According to r²SCAN+U, CdMnIn4O8 in No. 216 (temperature: 300, grain: 50) has a share of the heat-carrying phonons' scattering that is by four-phonon collisions at 300 K by the Boltzmann equation in r2SCAN+U of 4.3 %, a free path beyond which half of the heat is carried at 300 K by the Boltzmann equation in r2SCAN+U of 150.4 nm and a share of the lattice thermal conductivity in r2SCAN+U at 300 K that is left in grains of 50 nm of 34 %.